r2SCAN+rVV10 gives Ag2 Cd1 Se4 Sn1 in Pm a N(EF) including spin-orbit coupling of 0.04 per eV per atom.

r2SCAN meta-GGA predicts that Hf1 Rh6 Sb1 in P4/mmm has a N(EF) including spin-orbit coupling of 0.57 per eV per atom.

r2SCAN meta-GGA gives Ni5 Pt7 in P1̄ a N(EF) including spin-orbit coupling of 1.00 per eV per atom and a cohesive energy with SOC of 4.98 eV atom⁻¹.

r2SCAN meta-GGA predicts that Bi1 Pd2 Sr1 in Pna2₁ has a N(EF) including spin-orbit coupling of 0.26 per eV per atom.

r2SCAN meta-GGA predicts that Bi2 O6 Sc1 in P321 has a N(EF) including spin-orbit coupling of 0.22 per eV per atom.

r2SCAN meta-GGA gives Au3 Pd13 in Amm2 a N(EF) including spin-orbit coupling of 1.41 per eV per atom.

r2SCAN meta-GGA gives Co1 Pt14 V1 in P4/mmm a N(EF) including spin-orbit coupling of 1.14 per eV per atom and a cohesive energy with SOC of 5.25 eV atom⁻¹.

r2SCAN meta-GGA gives SrZrPt2Ga2 in P-3m1 a N(EF) including spin-orbit coupling of 0.60 per eV per atom.

r2SCAN meta-GGA gives C1 Sc1 Sn1 Zr2 in P4/mmm a N(EF) including spin-orbit coupling of 0.63 per eV per atom.

r2SCAN meta-GGA gives PdAu6Zn8 in R-3 a N(EF) including spin-orbit coupling of 0.32 per eV per atom.

r2SCAN meta-GGA predicts that Pt5 Sb2 Sr1 in Immm has a N(EF) including spin-orbit coupling of 0.62 per eV per atom.

r2SCAN meta-GGA predicts that Ge10 Ir4 Tb5 in P4/mbm has a N(EF) including spin-orbit coupling of 0.36 per eV per atom.

r2SCAN meta-GGA gives Ag2 Au1 Bi1 in P4/mmm a N(EF) including spin-orbit coupling of 0.32 per eV per atom.

r2SCAN meta-GGA gives O2 Pb1 Pd1 in Imma a N(EF) including spin-orbit coupling of 0.014 per eV per atom.

r2SCAN meta-GGA predicts that Au6 Li5 Mg1 in P2/m has a N(EF) including spin-orbit coupling of 0.24 per eV per atom.

r2SCAN meta-GGA predicts that Al2 Pt1 Rh1 in I4/mmm has a N(EF) including spin-orbit coupling of 0.25 per eV per atom and a cohesive energy with SOC of 5.46 eV atom⁻¹.

r2SCAN meta-GGA gives rutile OsO₂ a N(EF) including spin-orbit coupling of 0.32 per eV per atom and a cohesive energy with SOC of 5.57 eV atom⁻¹. Experimentally, it has a cohesive energy of 5.47 eV per atom (heats of formation).

r2SCAN meta-GGA gives Ag3 Pd4 Sb1 in I4/mmm a N(EF) including spin-orbit coupling of 0.31 per eV per atom.

r2SCAN meta-GGA predicts that Al1 Hf5 Ru4 in P4/mmm has a N(EF) including spin-orbit coupling of 0.49 per eV per atom and a cohesive energy with SOC of 6.54 eV atom⁻¹.

r2SCAN meta-GGA gives Ag1 Mg2 Pt9 in P4/mmm a N(EF) including spin-orbit coupling of 0.82 per eV per atom.

r2SCAN meta-GGA predicts that Ca1 Hf2 N4 Ti1 in Imma has a N(EF) including spin-orbit coupling of 0.29 per eV per atom and a cohesive energy with SOC of 6.52 eV atom⁻¹.

r2SCAN meta-GGA predicts that Au11 La1 Pd1 in C2/m has a N(EF) including spin-orbit coupling of 0.29 per eV per atom.

r2SCAN meta-GGA predicts that Pd8 Sb2 Te1 in C2/m has a N(EF) including spin-orbit coupling of 0.38 per eV per atom.

r2SCAN+rVV10 gives Ag5 Sb1 Te4 in C2/m a N(EF) including spin-orbit coupling of 0.07 per eV per atom.